Task: estimate the r²SCAN+rVV10 result for the (1 0 0) surface of Ag2SnTe2S [Cmc2_1] (Te termination above Ag).
Answer: calculated gap at face 0.17 eV

Q: What does DFT-r2SCAN give for the (0 1 0) surface of AlVMoO7 [Pnma] (2 O termination above AlVMoO3)?
A: The calculated gap at face is 2.21 eV.